First-principles data

[r2SCAN] Pr(SO4)(OH) (P2_1/c, No. 14): electric field gradient (EFG) Vzz at hydrogen nuclei = 4.08 ×10²¹ V/m², η of the EFG at H = 0.02, modulus of the hydrogen nuclear quadrupole coupling e²Qq/h = 0.282 MHz, highest zero-field quadrupole resonance frequency of the H nuclei = 0.213 MHz, electric field gradient (EFG) Vzz at sulfur nuclei = 1.63 ×10²¹ V/m², η of the EFG at S = 0.52
[r2SCAN] Dy3TaO7 (C222_1, No. 20): electric field gradient (EFG) Vzz at tantalum nuclei = 29.6 ×10²¹ V/m², η of the EFG at Ta = 0.04, modulus of the tantalum nuclear quadrupole coupling e²Qq/h = 2270 MHz, highest zero-field quadrupole resonance frequency of the Ta nuclei = 486 MHz
[r2SCAN+U+rVV10] Rb3AgMn2Br9 (P-3m1, No. 164): electric field gradient (EFG) Vzz at silver nuclei = -0.07 ×10²¹ V/m², η of the EFG at Ag = 0.00, electric field gradient (EFG) Vzz at manganese nuclei = 0.09 ×10²¹ V/m², η of the EFG at Mn = 0.00, modulus of the manganese nuclear quadrupole coupling e²Qq/h = 0.757 MHz, highest zero-field quadrupole resonance frequency of the Mn nuclei = 0.227 MHz
[r2SCAN+rVV10] ordered PbSe0.25S0.75 (Cmmm, No. 65): electric field gradient (EFG) Vzz at selenium nuclei = -0.94 ×10²¹ V/m², η of the EFG at Se = 1
[r2SCAN] Na2DyWO4(PO4) (Ibca, No. 73): electric field gradient (EFG) Vzz at sodium nuclei = -1.62 ×10²¹ V/m², η of the EFG at Na = 0.45, modulus of the sodium nuclear quadrupole coupling e²Qq/h = 4.08 MHz, highest zero-field quadrupole resonance frequency of the Na nuclei = 2.11 MHz, electric field gradient (EFG) Vzz at tungsten nuclei = -11.6 ×10²¹ V/m², η of the EFG at W = 0.69
[r2SCAN+U] Co2O(PO4) (C2/c, No. 15): electric field gradient (EFG) Vzz at phosphorus nuclei = 1.30 ×10²¹ V/m², η of the EFG at P = 0.75
[r2SCAN] CrCo5 (C2/m, No. 12): electric field gradient (EFG) Vzz at chromium nuclei = -0.64 ×10²¹ V/m², η of the EFG at Cr = 0.57, modulus of the chromium nuclear quadrupole coupling e²Qq/h = 2.33 MHz, highest zero-field quadrupole resonance frequency of the Cr nuclei = 1.23 MHz
[r2SCAN] LaPdSi3 (I4mm): electric field gradient (EFG) Vzz at lanthanum nuclei = 2.57 ×10²¹ V/m², η of the EFG at La = 0.00, modulus of the lanthanum nuclear quadrupole coupling e²Qq/h = 12.8 MHz, highest zero-field quadrupole resonance frequency of the La nuclei = 2.74 MHz, electric field gradient (EFG) Vzz at palladium nuclei = -0.98 ×10²¹ V/m², η of the EFG at Pd = 0.00
[r2SCAN] Pd5Au2Ga (I4/mmm, No. 139): electric field gradient (EFG) Vzz at gallium nuclei = -1.37 ×10²¹ V/m², η of the EFG at Ga = 0.00, modulus of the gallium nuclear quadrupole coupling e²Qq/h = 5.67 MHz, highest zero-field quadrupole resonance frequency of the Ga nuclei = 2.84 MHz
[r2SCAN+U] monoclinic lanthanum cobalt manganite: electric field gradient (EFG) Vzz at lanthanum nuclei = -10.2 ×10²¹ V/m², η of the EFG at La = 0.27, modulus of the lanthanum nuclear quadrupole coupling e²Qq/h = 50.6 MHz, highest zero-field quadrupole resonance frequency of the La nuclei = 10.8 MHz, electric field gradient (EFG) Vzz at cobalt nuclei = 10.5 ×10²¹ V/m², η of the EFG at Co = 0.13
[r2SCAN] Y3Rh2AuZn3 (P-62m, No. 189): electric field gradient (EFG) Vzz at yttrium nuclei = -2.20 ×10²¹ V/m², η of the EFG at Y = 0.76, electric field gradient (EFG) Vzz at rhodium nuclei = 9.89 ×10²¹ V/m², η of the EFG at Rh = 0.00, electric field gradient (EFG) Vzz at zinc nuclei = 0.96 ×10²¹ V/m², η of the EFG at Zn = 0.50
[r2SCAN+U] brannerite-type copper metavanadate (C2/m, No. 12): electric field gradient (EFG) Vzz at copper nuclei = 17.7 ×10²¹ V/m², η of the EFG at Cu = 0.35, modulus of the copper nuclear quadrupole coupling e²Qq/h = 94.2 MHz, highest zero-field quadrupole resonance frequency of the Cu nuclei = 48.0 MHz, electric field gradient (EFG) Vzz at vanadium nuclei = 4.89 ×10²¹ V/m², η of the EFG at V = 0.53